DFT (r2SCAN) predicts that Sc2Ag2AlGa (Amm2) (remark: doubtful: the cell and its end members may not have kept one structure) has a ScAgGa–ScAgAl mixing energy (P-6m2 endmembers as reference) of -1.077 meV/atom.